Pm-3m FeNi3(100) deposited on Pnnm OsSb2(101) by r2SCAN+rVV10 (remark: this method failed a lab check: work of separation) → interface separation energy 3.39 J m⁻²
Im-3m Nb(110) deposited on P6_3mc Ru7B3(11-20) by r2SCAN+rVV10 → interface separation energy 5.97 J m⁻², shortest distance across the interface 2.41 Å, contact potential difference Φ(film) − Φ(substrate) -0.0938 eV
F-43m SiGe(110) deposited on Pmc2_1 AlInN2(100) [wurtzite (11-20)] by r2SCAN+rVV10 → interface separation energy 2.14 J m⁻², shortest distance across the interface 1.71 Å, interfacial dipole 1.08 eV
P-3m1 CaCd2As2(10-11) deposited on F-43m InP(100) by r2SCAN+rVV10 → interface separation energy 0.779 J m⁻², shortest distance across the interface 2.56 Å, interfacial dipole -0.567 eV
Fm-3m KBr(110) deposited on R-3m RbHoSe2(10-14) by r2SCAN+rVV10 → interface separation energy 0.303 J m⁻², shortest distance across the interface 3.09 Å, interfacial dipole -0.278 eV
Pm-3m CsBr(110) on P-4m2 InGaSb2(112) [zincblende (110)] by r2SCAN+rVV10 → interface separation energy 0.264 J m⁻², shortest distance across the interface 2.89 Å, interfacial dipole -1.58 eV
R-3m CdCN2(01-12) deposited on F-43m SiC(110) by r2SCAN+rVV10 → interface separation energy 1.66 J m⁻², shortest distance across the interface 1.47 Å, interfacial dipole -1.08 eV
P4_2/n Hf3Ge(100) deposited on P2/c Lu2WO6(100) by r2SCAN+rVV10 (remark: this method failed a lab check: work of separation) → interface separation energy 3.20 J m⁻²
I4/mmm TiAl3(001) deposited on Fm-3m Cu(100), fit 2 by r2SCAN+rVV10 → interface separation energy 3.40 J m⁻², shortest distance across the interface 2.36 Å, contact potential difference Φ(film) − Φ(substrate) -0.184 eV
Fm-3m Pt(111) deposited on P4_2/nmc HfO2(001), fit 3 by r2SCAN+rVV10 (remark: this method failed a lab check: work of separation) → interface separation energy 1.47 J m⁻²
P6_3/mmc V2AlC(10-10) deposited on Pbcn MgTe2O5(110) by r2SCAN+rVV10 (remark: this method failed a lab check: work of separation) → interface separation energy 1.58 J m⁻²
P2/c GdTaO4(010) deposited on R-3m MgAl2Se4(0001) by r2SCAN+rVV10 → interface separation energy 0.30 J m⁻², shortest distance across the interface 3.05 Å, interfacial dipole 0.15 eV
R-3 In6WO12(11-20) deposited on R-3 Y6WO12(11-20) by r2SCAN+rVV10 → interface separation energy 2.80 J m⁻², shortest distance across the interface 2.06 Å, interfacial dipole 1.55 eV
Fm-3m NaBr(100) on P-3m1 CaMg2N2(0001) by r2SCAN+rVV10 → interface separation energy 0.285 J m⁻², shortest distance across the interface 2.90 Å, interfacial dipole -0.180 eV
I-4 Cu2ZnSnSe4(100) deposited on C2/m Al2O3(100) by r2SCAN+rVV10 → interface separation energy 0.20 J m⁻², shortest distance across the interface 3.00 Å, interfacial dipole -0.19 eV
C49-type TiSi2(111) covered by W(110) by r2SCAN+rVV10 (remark: this method failed its lab check) → work of interfacial separation per unit area 4.32 J m⁻², adhesion work (no more than twice the surface energy of the metal) 4.32 J m⁻², equilibrium wetting angle θeq 84 °
P-4m2 Ga2AsP(100) [zincblende (110)] deposited on F-43m AlAs(110) by r2SCAN+rVV10 → interface separation work (W_sep) 2.00 J m⁻², minimum film–substrate interatomic distance 2.38 Å, interfacial dipole 0.12 eV
Fm-3m HfN(100) deposited on Fm-3m TiC(100) by r2SCAN+rVV10 → interface separation energy 4.72 J m⁻², shortest distance across the interface 2.18 Å, contact potential difference Φ(film) − Φ(substrate) -2.14 eV
Pnma PrScO3(100) on F-43m AlP(110) by r2SCAN+rVV10 → interface separation energy 2.02 J m⁻², shortest distance across the interface 1.78 Å, interfacial dipole -1.33 eV
R-3m Sb2Te2Se(0001) deposited on R-3m GaGeTe(0001) by r2SCAN+rVV10 → interface separation energy 0.28 J m⁻², shortest distance across the interface 4.15 Å, interfacial dipole 0.05 eV
P6_3/mmc Ta2AlC(0001) deposited on Pm-3m TiRu(110) by r2SCAN+rVV10 → interface separation energy 5.34 J m⁻², shortest distance across the interface 2.54 Å, contact potential difference Φ(film) − Φ(substrate) 0.549 eV
I-4 Ni3P(100) deposited on Pm-3m ScRh3(100) by r2SCAN+rVV10 → interface separation energy 4.02 J m⁻², shortest distance across the interface 2.20 Å, contact potential difference Φ(film) − Φ(substrate) -0.18 eV
Pca21 PtGeSe(010) on P4/nmm BaZrN2(001) by r2SCAN+rVV10 → interface separation energy 0.67 J m⁻², shortest distance across the interface 3.37 Å, interfacial dipole 2.64 eV
P-31m Ta2N(10-10) deposited on P6_3/mmc Ru(10-10), fit 4 by r2SCAN+rVV10 → interface separation energy 4.87 J m⁻², shortest distance across the interface 2.06 Å, contact potential difference Φ(film) − Φ(substrate) -0.638 eV